First-principles data

We ran DFT-r2SCAN on GdGaO3 [Pnma] and found that its thermal expansion at 300 K (a) is 4.5 ppm/K, its thermal expansion at 300 K (b) is 10.1 ppm/K and its thermal expansion at 300 K (c) is 9.9 ppm/K.
When monoclinic gallium(III) selenide is calculated with DFT-r2SCAN, the thermal expansion at 300 K (a) is 8.5 ppm/K, the thermal expansion at 300 K (b) is 10.8 ppm/K and the thermal expansion at 300 K (c) is 10.1 ppm/K. Experimentally, it has a linear thermal expansion coefficient of 8.9 10⁻⁶/K (monoclinic).
When epsilon-Ag3Sn [#59] is calculated with DFT-r2SCAN, the thermal expansion at 300 K (a) is 19.5 ppm/K, the thermal expansion at 300 K (b) is 30.0 ppm/K and the thermal expansion at 300 K (c) is 23.0 ppm/K. In the lab, it shows a linear thermal expansion coefficient of 21 10⁻⁶/K (298 to 333 K) and a linear thermal expansion coefficient of 22.2 10⁻⁶/K (289 to 509 K).
We ran DFT-r2SCAN on BaAl4Sb2O12 [#87] and found that its thermal expansion at 300 K (a) is 6.0 ppm/K, its thermal expansion at 300 K (b) is 6.0 ppm/K and its thermal expansion at 300 K (c) is 5.7 ppm/K.